DFT results

r2SCAN+rVV10 predicts that P15H [P-1] has an E_f of -0.01 eV atom⁻¹.